r2SCAN gives the 193Ir Mössbauer effect in lanthanum manganese iridium germanide (La2MnIr3Ge4) in P-4m2 a mean isomer shift against Ir metal of 0.37 mm/s.